DFT results

Calculations on holes in Sb2TeSe2 (R-3m) with r2SCAN+SOC (remark: The undoped crystal's own electrons and holes change the coefficient by 10 μV/K or more up to 10¹⁹ per cm³ at 600 K and up to 10²⁰ at 900 K, and the second set's often at heavier doping and lower temperature too. Those values, of which some even have their sign reversed, hang on the gap, and on giving electrons and holes the same relaxation time. r2SCAN usually makes a gap too narrow. HSE06 gives these bands a gap of 0.50 eV) yield a Seebeck coefficient at 900 K and a carrier concentration of 1e+20 cm⁻³ of 287 uV/K and a Seebeck coefficient at 900 K and a carrier concentration of 1e+21 cm⁻³ of 123 uV/K. Calculations on conduction-band electrons in Sc2Se2S (C2/m, #12) with r2SCAN+SOC (remark: The undoped crystal's own electrons and holes change the coefficient by 10 μV/K or more up to 10¹⁸ per cm³ at 900 K, and the second set's often at heavier doping and lower temperature too. Those values hang on the gap, and on giving electrons and holes the same relaxation time. r2SCAN usually makes a gap too narrow. HSE06 gives these bands a gap of 1.41 eV) yield a Seebeck coefficient at 900 K and a carrier concentration of 1e+18 cm⁻³ of -530 uV/K, a Seebeck coefficient at 900 K and a carrier concentration of 1e+19 cm⁻³ of -465 uV/K, a Seebeck coefficient at 900 K and a carrier concentration of 1e+20 cm⁻³ of -272 uV/K and a Seebeck coefficient at 900 K and a carrier concentration of 1e+21 cm⁻³ of -101 uV/K. With r2SCAN+SOC, we obtain for conduction-band electrons in AgHfVO5 (C2/c, #15) a Seebeck coefficient at 900 K and a carrier concentration of 1e+18 cm⁻³ of -762 uV/K, a Seebeck coefficient at 900 K and a carrier concentration of 1e+19 cm⁻³ of -564 uV/K, a Seebeck coefficient at 900 K and a carrier concentration of 1e+20 cm⁻³ of -367 uV/K and a Seebeck coefficient at 900 K and a carrier concentration of 1e+21 cm⁻³ of -179 uV/K. Calculations on conduction-band electrons in Ag2SO4 (I-42m, #121) with HSE06+SOC yield a Seebeck coefficient at 900 K and a carrier concentration of 1e+18 cm⁻³ of -550 uV/K, a Seebeck coefficient at 900 K and a carrier concentration of 1e+19 cm⁻³ of -353 uV/K and a Seebeck coefficient at 900 K and a carrier concentration of 1e+20 cm⁻³ of -169 uV/K. With r2SCAN+SOC, we obtain for conduction-band electrons in Be4Te3Se (P-4m2, #115) a Seebeck coefficient at 900 K and a carrier concentration of 1e+18 cm⁻³ of -608 uV/K, a Seebeck coefficient at 900 K and a carrier concentration of 1e+19 cm⁻³ of -412 uV/K, a Seebeck coefficient at 900 K and a carrier concentration of 1e+20 cm⁻³ of -228 uV/K and a Seebeck coefficient at 900 K and a carrier concentration of 1e+21 cm⁻³ of -91 uV/K. Calculations on holes in triclinic CaGe2O5 with r2SCAN+SOC yield a Seebeck coefficient at 900 K and a carrier concentration of 1e+18 cm⁻³ of 808 uV/K, a Seebeck coefficient at 900 K and a carrier concentration of 1e+19 cm⁻³ of 609 uV/K, a Seebeck coefficient at 900 K and a carrier concentration of 1e+20 cm⁻³ of 411 uV/K and a Seebeck coefficient at 900 K and a carrier concentration of 1e+21 cm⁻³ of 211 uV/K. With HSE06+SOC, we obtain for holes in half-Heusler ZrNiSn (F-43m, #216) a Seebeck coefficient at 900 K and a carrier concentration of 1e+18 cm⁻³ of -102 uV/K, a Seebeck coefficient at 900 K and a carrier concentration of 1e+19 cm⁻³ of 156 uV/K, a Seebeck coefficient at 900 K and a carrier concentration of 1e+20 cm⁻³ of 325 uV/K and a Seebeck coefficient at 900 K and a carrier concentration of 1e+21 cm⁻³ of 149 uV/K. With r2SCAN+SOC, we obtain for holes in GeP3 (R-3m, #166) (remark: The undoped crystal's own electrons and holes change the coefficient by 10 μV/K or more up to 10²¹ per cm³ at 300 K, up to 10²¹ at 600 K and up to 10²¹ at 900 K, and the second set's often at heavier doping and lower temperature too. Those values hang on the overlap, and on giving electrons and holes the same relaxation time. r2SCAN can close a real gap. HSE06 gives these bands no gap) a Seebeck coefficient at 900 K and a carrier concentration of 1e+18 cm⁻³ of 9 uV/K, a Seebeck coefficient at 900 K and a carrier concentration of 1e+19 cm⁻³ of 9 uV/K, a Seebeck coefficient at 900 K and a carrier concentration of 1e+20 cm⁻³ of 9 uV/K and a Seebeck coefficient at 900 K and a carrier concentration of 1e+21 cm⁻³ of 8 uV/K. Calculations on holes in InPO4 (Pnma, #62) with HSE06+SOC yield a Seebeck coefficient at 900 K and a carrier concentration of 1e+18 cm⁻³ of 801 uV/K, a Seebeck coefficient at 900 K and a carrier concentration of 1e+19 cm⁻³ of 603 uV/K, a Seebeck coefficient at 900 K and a carrier concentration of 1e+20 cm⁻³ of 404 uV/K and a Seebeck coefficient at 900 K and a carrier concentration of 1e+21 cm⁻³ of 208 uV/K. With HSE06+SOC, we obtain for conduction-band electrons in BaYF5 (C2/c, #15) a Seebeck coefficient at 900 K and a carrier concentration of 1e+18 cm⁻³ of -760 uV/K, a Seebeck coefficient at 900 K and a carrier concentration of 1e+19 cm⁻³ of -562 uV/K, a Seebeck coefficient at 900 K and a carrier concentration of 1e+20 cm⁻³ of -366 uV/K and a Seebeck coefficient at 900 K and a carrier concentration of 1e+21 cm⁻³ of -184 uV/K. Calculations on holes in Sr4Ta2O9 (P63/m, #176) with r2SCAN+SOC (remark: The holes are so heavy that they may hop rather than move in bands, which the calculation assumes) yield a Seebeck coefficient at 900 K and a carrier concentration of 1e+18 cm⁻³ of 836 uV/K, a Seebeck coefficient at 900 K and a carrier concentration of 1e+19 cm⁻³ of 638 uV/K, a Seebeck coefficient at 900 K and a carrier concentration of 1e+20 cm⁻³ of 440 uV/K and a Seebeck coefficient at 900 K and a carrier concentration of 1e+21 cm⁻³ of 241 uV/K. With r2SCAN+SOC, we obtain for conduction-band electrons in Pt5TlAs (P4/mmm, #123) (remark: The undoped crystal's own electrons and holes change the coefficient by 10 μV/K or more up to 10²¹ per cm³ at 300 K, up to 10²¹ at 600 K and up to 10²¹ at 900 K, and the second set's often at heavier doping and lower temperature too. Those values hang on the overlap, and on giving electrons and holes the same relaxation time. r2SCAN can close a real gap. HSE06 gives these bands no gap) a Seebeck coefficient at 900 K and a carrier concentration of 1e+18 cm⁻³ of -8 uV/K, a Seebeck coefficient at 900 K and a carrier concentration of 1e+19 cm⁻³ of -8 uV/K, a Seebeck coefficient at 900 K and a carrier concentration of 1e+20 cm⁻³ of -9 uV/K and a Seebeck coefficient at 900 K and a carrier concentration of 1e+21 cm⁻³ of -21 uV/K. Calculations on holes in Ca6HfO8 (Fm-3m, #225) with HSE06+SOC yield a Seebeck coefficient at 900 K and a carrier concentration of 1e+18 cm⁻³ of 863 uV/K, a Seebeck coefficient at 900 K and a carrier concentration of 1e+19 cm⁻³ of 665 uV/K, a Seebeck coefficient at 900 K and a carrier concentration of 1e+20 cm⁻³ of 467 uV/K and a Seebeck coefficient at 900 K and a carrier concentration of 1e+21 cm⁻³ of 270 uV/K. Calculations on conduction-band electrons in spinel Y2ZnSe4 with r2SCAN+SOC (remark: The undoped crystal's own electrons and holes change the coefficient by 10 μV/K or more up to 10¹⁸ per cm³ at 600 K and up to 10¹⁹ at 900 K, and the second set's often at heavier doping and lower temperature too. Those values hang on the gap, and on giving electrons and holes the same relaxation time. r2SCAN usually makes a gap too narrow. HSE06 gives these bands a gap of 0.91 eV) yield a Seebeck coefficient at 900 K and a carrier concentration of 1e+18 cm⁻³ of -223 uV/K, a Seebeck coefficient at 900 K and a carrier concentration of 1e+19 cm⁻³ of -244 uV/K and a Seebeck coefficient at 900 K and a carrier concentration of 1e+20 cm⁻³ of -102 uV/K. With HSE06+SOC, we obtain for conduction-band electrons in Ba9Ge4O (I4/m, #87) a Seebeck coefficient at 900 K and a carrier concentration of 1e+18 cm⁻³ of -202 uV/K, a Seebeck coefficient at 900 K and a carrier concentration of 1e+19 cm⁻³ of -242 uV/K, a Seebeck coefficient at 900 K and a carrier concentration of 1e+20 cm⁻³ of -206 uV/K and a Seebeck coefficient at 900 K and a carrier concentration of 1e+21 cm⁻³ of -78 uV/K. With HSE06+SOC, we obtain for holes in CsLi2(OH)3 (P21/m) (remark: The holes are so heavy that they may hop rather than move in bands, which the calculation assumes) a Seebeck coefficient at 900 K and a carrier concentration of 1e+18 cm⁻³ of 882 uV/K, a Seebeck coefficient at 900 K and a carrier concentration of 1e+19 cm⁻³ of 684 uV/K, a Seebeck coefficient at 900 K and a carrier concentration of 1e+20 cm⁻³ of 486 uV/K and a Seebeck coefficient at 900 K and a carrier concentration of 1e+21 cm⁻³ of 288 uV/K. Calculations on holes in NaTa3N5 (Cmcm, #63) with r2SCAN+SOC (remark: The undoped crystal's own electrons and holes change the coefficient by 10 μV/K or more up to 10²¹ per cm³ at 300 K, up to 10²¹ at 600 K and up to 10²¹ at 900 K, and the second set's often at heavier doping and lower temperature too. Those values hang on the overlap, and on giving electrons and holes the same relaxation time. r2SCAN can close a real gap. HSE06 gives these bands no gap) yield a Seebeck coefficient at 900 K and a carrier concentration of 1e+18 cm⁻³ of 9 uV/K, a Seebeck coefficient at 900 K and a carrier concentration of 1e+19 cm⁻³ of 9 uV/K, a Seebeck coefficient at 900 K and a carrier concentration of 1e+20 cm⁻³ of 8 uV/K and a Seebeck coefficient at 900 K and a carrier concentration of 1e+21 cm⁻³ of 1 uV/K. With r2SCAN+SOC, we obtain for conduction-band electrons in Sr2MgSbAs (Cmc21, #36) a Seebeck coefficient at 900 K and a carrier concentration of 1e+18 cm⁻³ of -579 uV/K, a Seebeck coefficient at 900 K and a carrier concentration of 1e+19 cm⁻³ of -386 uV/K, a Seebeck coefficient at 900 K and a carrier concentration of 1e+20 cm⁻³ of -206 uV/K and a Seebeck coefficient at 900 K and a carrier concentration of 1e+21 cm⁻³ of -90 uV/K. With r2SCAN+SOC, we obtain for conduction-band electrons in BaSnS2 (P21/c, #14) a Seebeck coefficient at 900 K and a carrier concentration of 1e+18 cm⁻³ of -680 uV/K, a Seebeck coefficient at 900 K and a carrier concentration of 1e+19 cm⁻³ of -482 uV/K, a Seebeck coefficient at 900 K and a carrier concentration of 1e+20 cm⁻³ of -288 uV/K and a Seebeck coefficient at 900 K and a carrier concentration of 1e+21 cm⁻³ of -117 uV/K. With r2SCAN+SOC, we obtain for conduction-band electrons in GaAl3N4 (Pm, #6) a Seebeck coefficient at 900 K and a carrier concentration of 1e+18 cm⁻³ of -478 uV/K, a Seebeck coefficient at 900 K and a carrier concentration of 1e+19 cm⁻³ of -283 uV/K and a Seebeck coefficient at 900 K and a carrier concentration of 1e+20 cm⁻³ of -115 uV/K. With HSE06+SOC, we obtain for holes in CsCeCuS3 (Cmcm, #63) a Seebeck coefficient at 900 K and a carrier concentration of 1e+18 cm⁻³ of 750 uV/K, a Seebeck coefficient at 900 K and a carrier concentration of 1e+19 cm⁻³ of 552 uV/K, a Seebeck coefficient at 900 K and a carrier concentration of 1e+20 cm⁻³ of 356 uV/K and a Seebeck coefficient at 900 K and a carrier concentration of 1e+21 cm⁻³ of 176 uV/K. Calculations on holes in Li3DySb2 (P-3m1) with HSE06 yield a Seebeck coefficient at 900 K and a carrier concentration of 1e+18 cm⁻³ of -7 uV/K, a Seebeck coefficient at 900 K and a carrier concentration of 1e+19 cm⁻³ of 30 uV/K and a Seebeck coefficient at 900 K and a carrier concentration of 1e+20 cm⁻³ of 123 uV/K. With HSE06+SOC, we obtain for holes in BaAl2O4 (Ama2, #40) a Seebeck coefficient at 900 K and a carrier concentration of 1e+18 cm⁻³ of 772 uV/K, a Seebeck coefficient at 900 K and a carrier concentration of 1e+19 cm⁻³ of 574 uV/K, a Seebeck coefficient at 900 K and a carrier concentration of 1e+20 cm⁻³ of 377 uV/K and a Seebeck coefficient at 900 K and a carrier concentration of 1e+21 cm⁻³ of 193 uV/K. Calculations on electrons in As2TeSe2 (C2/m) with HSE06+SOC yield a Seebeck coefficient at 900 K and a carrier concentration of 1e+18 cm⁻³ of -507 uV/K, a Seebeck coefficient at 900 K and a carrier concentration of 1e+19 cm⁻³ of -350 uV/K, a Seebeck coefficient at 900 K and a carrier concentration of 1e+20 cm⁻³ of -173 uV/K and a Seebeck coefficient at 900 K and a carrier concentration of 1e+21 cm⁻³ of -93 uV/K.